[N12] FePd5 (No. 189): near-Fermi-level density of states (DOS, window half-width ≈ 0.2 eV) = 0.812 states/eV per atom, degree of spin polarisation around E_F = -53.92 %, highest spin moment of any atom = 3.141 μ_B
[hybrid DFT (HSE06)] SrMgAu2Ga2 (No. 164) (remark: without LO-TO splitting): highest Γ-point phonon frequency = 222 cm-1
[DFT (r2SCAN)] CaPd(BO3)2 (No. 148): hole effective mass in the ab plane = 2.6 mₑ, m_h* (∥ c) = 2.1 mₑ
[r2SCAN+rVV10] Tl2NbSCl5 (No. 107): ΔE_f = -1.38 eV atom⁻¹
[DFT (r2SCAN)] Sr2IrCuGa4 (No. 38): electronic density of states N(E_F) with SO coupling = 0.47 per eV per atom
[r2SCAN+U] In2Cr2O7 (No. 12): site magnetic moment (max.) = 1.50 μ_B, volume magnetization μ_0M = 0.00 T, energy of the lowest non-ferromagnetic order relative to the ferromagnetic state = -68 meV per magnetic atom
[r2SCAN+rVV10] La2SbN (No. 129): ρ = 6.40 g/cm³
[r2SCAN+U] FePdF6 (No. 15): energy relative to the most stable decomposition products = 32 meV/atom